Computed values

Task: estimate the rev-vdW-DF2 result for trigonal cesium rubidium iodide (CsRb2I2) (P-3m1).
Answer: conventional cell volume (Z = 1) 306.2 Å³

Q: What does LDA give for C49 HfSi2 (Cmcm)?
A: The conventional cell volume (Z = 4) is 187.7 Å³.

Task: estimate the r2SCAN+D4 result for triclinic Cl4 I6 O7 S2 (P1).
Answer: conventional cell volume 524.4 Å³, number of formula units Z 1 and volume per atom 27.60 Å³

Task: estimate the r2SCAN result for tetragonal titanium nickel antimonide (Ti2NiSb6) (I4/m).
Answer: conventional cell volume 762.5 Å³ and number of atoms in the cell 36

Task: estimate the PBEsol result for orthorhombic Ge1 Ni4 Si1 (Pmn21).
Answer: conventional cell volume 132.5 Å³ and number of formula units Z 2

Task: estimate the MACE-MPA-0 (machine-learned potential) result for Ag2InScO4 (P-3m1).
Answer: conventional cell volume 118.9 Å³ and number of formula units Z 1

Task: estimate the PET-MAD-S 1.6 (machine-learned potential) result for GaAl3BP5 (R3m).
Answer: conventional cell volume (hexagonal axes) 562.1 Å³ and number of atoms in the cell 30

Task: estimate the r2SCAN+rVV10 result for orthorhombic strontium tin selenide (Sr3SnSe4) (Pmm2).
Answer: conventional cell volume 238.8 Å³, number of atoms in the cell 8 and volume per atom 29.85 Å³

Task: estimate the MACE-MPA-0 (machine-learned potential) result for hexagonal tungsten phosphide (WP) (P-6m2).
Answer: conventional cell volume 28.77 Å³ and number of atoms in the cell 2

Q: What does r2SCAN+U+rVV10 give for monoclinic thallium calcium manganese chloride (TlCaMnCl5) (C2/c)?
A: The conventional cell volume (Z = 4) is 933.1 Å³.

Task: estimate the MEAM (force field) result for CoFe3 (C2/m) (remark: doubtful).
Answer: conventional cell volume (8 atoms) 92.82 Å³ and volume per atom 11.60 Å³

Q: What does LDA give for Cu2Al2TeSeS2 (P1)?
A: The conventional cell volume (8 atoms) is 162.8 Å³.

Task: estimate the HSE06 result for monoclinic Al5 As5 In1 Sb1 (Cm).
Answer: conventional cell volume (Z = 2) 593.5 Å³

Q: What does PBE give for diamond-cubic Ge (Fd-3m)?
A: The conventional cell volume (8 atoms) is 193.4 Å³.

Q: What does PBEsol give for hexagonal Al3 Co1 Hf3 Pd1 Pt1 (P-6)?
A: The conventional cell volume is 147.4 Å³ and the number of formula units Z is 1.

Task: estimate the PBEsol result for rutile-type VF2.
Answer: conventional cell volume 72.77 Å³ and number of formula units Z 2

Q: What does MACE-MPA-0+D3(BJ) (machine-learned potential) give for CdHg2Zn2Se5 (R3m)?
A: The conventional cell volume (hexagonal axes) is 797.3 Å³ and the number of formula units Z is 3.

Q: What does MACE-MPA-0 (machine-learned potential) give for tetragonal niobium chromium carbide (NbCrC) (P4/nmm)?
A: The conventional cell volume (6 atoms) is 70.67 Å³.

Task: estimate the PET-MAD-S 1.6 (machine-learned potential) result for scheelite ZrGeO4.
Answer: conventional cell volume (Z = 4) 251.2 Å³

Task: estimate the PET-OMat-S (machine-learned potential) result for hexagonal zirconium tungsten boride (ZrWB4) (P-6m2).
Answer: conventional cell volume (Z = 2) 121.3 Å³ and volume per atom 10.11 Å³

Task: estimate the r2SCAN result for LaMg4Cu2 (P42/mnm).
Answer: conventional cell volume (14 atoms) 295.0 Å³

Q: What does vdW-DF-cx give for monoclinic As2 Ba1 F8 (C2/m)?
A: The conventional cell volume is 331.8 Å³ and the number of formula units Z is 2.

Q: What does HSE06 give for LaSc3S4 (Pm-3m)?
A: The conventional cell volume (8 atoms) is 158.9 Å³.

Q: What does r2SCAN give for monoclinic Ag3 Sb1 Se6 Y2 (C2/m)?
A: The conventional cell volume is 577.0 Å³ and the number of atoms in the cell is 24.

Q: What does r2SCAN give for rhombohedral cesium rhodium fluoride (CsRhF6) (R-3)?
A: The conventional cell volume (hexagonal axes, 24 atoms) is 418.3 Å³.

Q: What does r2SCAN+rVV10 give for monoclinic F1 Te1 V1 (P2/m)?
A: The conventional cell volume (48 atoms) is 920.2 Å³.

Q: What does r2SCAN give for rhombohedral zirconium nitride (Zr3N2) (R3m)?
A: The conventional cell volume (hexagonal axes) is 218.9 Å³, the number of formula units Z is 3 and the volume per atom is 14.59 Å³.

Q: What does r2SCAN give for monoclinic magnesium hafnium zirconium nitride (Mg3Hf5ZrN3) (Cm)?
A: The conventional cell volume is 415.5 Å³, the number of formula units Z is 2 and the volume per atom is 17.31 Å³.

Task: estimate the PET-OMAD-S (machine-learned potential) result for rhombohedral scandium indium nitride (Sc4In3N7) (R3m).
Answer: conventional cell volume (hexagonal axes) 493.3 Å³, number of atoms in the cell 42 and volume per atom 11.74 Å³

Q: What does PBEsol give for tetragonal scandium ruthenium cobalt carbide (ScRuCo2C) (P4/mmm)?
A: The conventional cell volume (Z = 1) is 57.57 Å³.

Task: estimate the r2SCAN result for Fe4Pd3Pt2 (Imm2).
Answer: conventional cell volume 252.3 Å³ and number of atoms in the cell 18

Task: estimate the r2SCAN+U result for LiAlV4O6 (P2/m).
Answer: conventional cell volume 111.5 Å³, number of formula units Z 1 and volume per atom 9.290 Å³